DFT results

Al0.9375Ga0.0625Sb/In0.25Al0.0625Ga0.6875As0.1875Sb0.8125 on InAs(001) was studied in HSE06+SOC, where its Ec(In0.25Al0.0625Ga0.6875As0.1875Sb0.8125) - Ec(Al0.9375Ga0.0625Sb) equals -0.633 eV, its Ev(Al0.9375Ga0.0625Sb) - Ev(In0.25Al0.0625Ga0.6875As0.1875Sb0.8125) equals -0.330 eV, its calculated energy gap of Al0.9375Ga0.0625Sb equals 1.387 eV and its calculated energy gap of In0.25Al0.0625Ga0.6875As0.1875Sb0.8125 equals 0.424 eV.
the Ga0.125Al0.875N/Al0.9375In0.0625N interface, coherently strained to (0001)-oriented AlN was studied in HSE06+SOC, where its Ec(In0.0625Al0.9375N) - Ec(Al0.875Ga0.125N) equals -0.218 eV, its calculated energy gap of Ga0.125Al0.875N equals 5.327 eV and its calculated energy gap of Al0.9375In0.0625N equals 4.974 eV.
Within HSE06+SOC, the Cd0.5625Mg0.4375S0.875Te0.125/CdS interface, coherently strained to (001)-oriented CdS is found to have an Ec(CdS) - Ec(Cd0.5625Mg0.4375S0.875Te0.125) of -0.512 eV, an Ev(Cd0.5625Mg0.4375S0.875Te0.125) - Ev(CdS) of 0.285 eV, a calculated energy gap of Cd0.5625Mg0.4375S0.875Te0.125 of 2.336 eV and a calculated energy gap of CdS of 2.109 eV.
Within a dielectric-dependent hybrid+SOC, the β-Ga1.75In0.25O3/β-Ga1.75Al0.25O3 interface, coherently strained to (−201)-oriented β-Ga2O3 is found to have an Ec(β-Ga1.75Al0.25O3) - Ec(β-Ga1.75In0.25O3) of 0.208 eV, a calculated energy gap of β-Ga1.75In0.25O3 of 4.87 eV and a calculated energy gap of β-Ga1.75Al0.25O3 of 5.25 eV.
the ZnTe/CdTe0.375S0.625 interface, coherently strained to (110)-oriented ZnTe was studied in HSE06+SOC, where its Ec(CdS0.625Te0.375) - Ec(ZnTe) equals -1.19 eV, its Ev(ZnTe) - Ev(CdS0.625Te0.375) equals 0.490 eV, its calculated energy gap of ZnTe equals 1.99 eV and its calculated energy gap of CdTe0.375S0.625 equals 1.29 eV.
Within HSE06+SOC, Zn0.125Mg0.875S0.75Te0.25/CdS on InP(001) is found to have an Ec(CdS) - Ec(Zn0.125Mg0.875S0.75Te0.25) of -1.214 eV, an Ev(Zn0.125Mg0.875S0.75Te0.25) - Ev(CdS) of 0.364 eV, a calculated energy gap of Zn0.125Mg0.875S0.75Te0.25 of 2.943 eV and a calculated energy gap of CdS of 2.092 eV.
Within HSE06+SOC, In0.375Al0.0625Ga0.5625As/In0.8125Ga0.1875As0.125P0.875 on InP(001) is found to have an Ec(In0.8125Ga0.1875As0.125P0.875) - Ec(In0.375Al0.0625Ga0.5625As) of 0.195 eV, an Ev(In0.375Al0.0625Ga0.5625As) - Ev(In0.8125Ga0.1875As0.125P0.875) of 0.346 eV, a calculated energy gap of In0.375Al0.0625Ga0.5625As of 0.719 eV and a calculated energy gap of In0.8125Ga0.1875As0.125P0.875 of 1.259 eV.
Within HSE06+SOC, the Si0.75Ge0.15625Sn0.09375/Ge0.53125Si0.46875 interface, coherently strained to (110)-oriented Si0.75Ge0.25 is found to have an Ec(Si0.46875Ge0.53125) - Ec(Si0.75Ge0.15625Sn0.09375) of 0.213 eV, an Ev(Si0.75Ge0.15625Sn0.09375) - Ev(Si0.46875Ge0.53125) of 0.000 eV, a calculated energy gap of Si0.75Ge0.15625Sn0.09375 of 0.622 eV and a calculated energy gap of Ge0.53125Si0.46875 of 0.836 eV.
Within HSE06+SOC, the In0.6875Al0.125Ga0.1875P/GaP0.125As0.875 interface, coherently strained to (001)-oriented AlAs is found to have an Ec(GaAs0.875P0.125) - Ec(In0.6875Al0.125Ga0.1875P) of -0.052 eV, an Ev(In0.6875Al0.125Ga0.1875P) - Ev(GaAs0.875P0.125) of -0.443 eV, a calculated energy gap of In0.6875Al0.125Ga0.1875P of 1.860 eV and a calculated energy gap of GaP0.125As0.875 of 1.365 eV.
the GaSb/MgTe0.25Se0.75 interface, coherently strained to (110)-oriented GaSb was studied in HSE06+SOC (remark: this method failed a lab check: barrier for electrons), where its Ec(MgSe0.75Te0.25) - Ec(GaSb) equals 0.242 eV.
Within HSE06+SOC, In0.0625Al0.6875Ga0.25Sb/In0.1875Al0.8125Sb on InP0.5625Sb0.4375(001) is found to have an Ec(In0.1875Al0.8125Sb) - Ec(In0.0625Al0.6875Ga0.25Sb) of 0.008 eV, an Ev(In0.0625Al0.6875Ga0.25Sb) - Ev(In0.1875Al0.8125Sb) of 0.036 eV, a calculated energy gap of In0.0625Al0.6875Ga0.25Sb of 1.355 eV and a calculated energy gap of In0.1875Al0.8125Sb of 1.398 eV.
Within HSE06+SOC, the InP0.625As0.375/In0.75Ga0.25As0.8125P0.1875 interface, coherently strained to (001)-oriented InP is found to have an Ec(In0.75Ga0.25As0.8125P0.1875) - Ec(InAs0.375P0.625) of -0.157 eV, an Ev(InAs0.375P0.625) - Ev(In0.75Ga0.25As0.8125P0.1875) of -0.169 eV, a calculated energy gap of InP0.625As0.375 of 0.956 eV and a calculated energy gap of In0.75Ga0.25As0.8125P0.1875 of 0.630 eV.
the In0.9375Al0.0625As0.875Sb0.125/In0.625Al0.375As0.6875Sb0.3125 interface, coherently strained to (001)-oriented GaSb was studied in HSE06+SOC, where its Ec(In0.625Al0.375As0.6875Sb0.3125) - Ec(In0.9375Al0.0625As0.875Sb0.125) equals 0.494 eV, its Ev(In0.9375Al0.0625As0.875Sb0.125) - Ev(In0.625Al0.375As0.6875Sb0.3125) equals -0.0105 eV, its calculated energy gap of In0.9375Al0.0625As0.875Sb0.125 equals 0.250 eV and its calculated energy gap of In0.625Al0.375As0.6875Sb0.3125 equals 0.734 eV.
Within a dielectric-dependent hybrid+SOC, the LaScO3/PbHf0.25Zr0.75O3 interface, coherently strained to (001)-oriented PrScO3 (remark: this method failed a lab check: barrier for electrons) is found to have an Ec(PbZr0.75Hf0.25O3) - Ec(LaScO3) of -2.611 eV.